First-principles data

r2SCAN+U run on monoclinic Tl2PuO2Cl4 in C2/m finished: mean Bader charge (Tl) = 0.79 e, mean Bader charge (Pu) = 2.60 e, mean Bader charge (O) = -0.76 e, mean Bader charge (Cl) = -0.67 e
r2SCAN+rVV10 run on monoclinic Li2ScNpCl8 in P2/m finished: energy above hull = 72 meV/atom, cohesive energy = 4.22 eV/atom, density = 3.36 g/cm³, formation energy with spin-orbit coupling = -2.294 eV/atom
HSE run on beta-digallium triselenide in Cc, Ga-on-Se antisite, Wyck. 4a, frac. coords. 0.13 0.41 0.36 (remark: further charges may be stable) finished: transition level above valence band (+3/+1) = 0.24 eV, transition level below conduction band (+3/+1) = 1.87 eV, transition level above valence band (+1/0) = 1.45 eV, transition level below conduction band (+1/0) = 0.66 eV, transition level above valence band (0/-1) = 1.51 eV, transition level below conduction band (0/-1) = 0.59 eV
r2SCAN with HSE06's shift run on a-(Sn0.73Hf0.27)O2 (remark: a learned potential made the glass) finished: refractive index at 633 nm = 2.068